Computed values

When holes in the valence band of K2NaGaAs2 (Ibam, no. 72) is calculated with HSE06 with spin–orbit coupling, the 300 K Seebeck coefficient when doped to 1e+18 carriers per cubic centimeter is 557 μV/K, the 300 K Seebeck coefficient when doped to 1e+19 carriers per cubic centimeter is 360 μV/K, the 300 K Seebeck coefficient when doped to 1e+20 carriers per cubic centimeter is 176 μV/K and the 300 K Seebeck coefficient when doped to 1e+21 carriers per cubic centimeter is 72 μV/K.

We ran r²SCAN with HSE06 band edges on Cr_Sn in AgSnO(PO4) (C2/c, no. 15) (μ_i fixed by the host's decomposition phases) (remark: further charges may be stable) and found that its formation energy at the VBM for charge state 0 is 0.45 eV and its formation energy at the VBM for charge state -1 is 1.99 eV.

We ran r²SCAN on Zr3BN (Cmcm, no. 63) and found that its ΔH_f is -1.07 eV/atom.

We ran r²SCAN+rVV10 on Ca5Bi3 (P6_3/mcm, no. 193) and found that its DOS(E_F) is 0.10 per eV per atom.

When Sm on Sr's site in Sr2SmSbO6 (P21/c) is calculated with DD-RSH-CAM (remark: 4f levels left out), the (+/−) level relative to the valence band maximum is 5.73 eV and the (+/−) level's depth below the conduction band minimum is 1.44 eV.

When C6H4IN3 (P21/c) is calculated with r²SCAN+rVV10, the m_h at 7° to [100] is 2.2 m0, the m_h* (∥ b) is 9.3 m0 and the hole effective mass at 7° from the normal to the ab plane is 11 m0.

We ran r²SCAN on W3Al2GeSi3 (C2, no. 5) and found that its V/N is 14.2 Å³/atom.

When TiNbCN (Pmma, no. 51) is calculated with PET-OMat-S (machine-learned potential), the V/N is 10.6 Å³/atom.